Calculated properties

Q: What does r2SCAN give for tetragonal Al4AgCu3Ca2 [P-4m2]?
A: The worst-axis resistivity scaling figure of merit ρ0 × λ is 19.0 ×10⁻¹⁶ Ω m².

Q: What does r2SCAN give for monoclinic Co4Hf3As4 [Pm]?
A: The worst-axis resistivity scaling figure of merit ρ0 × λ is 72.9 ×10⁻¹⁶ Ω m² and the transport spin polarization Pt is 36 %.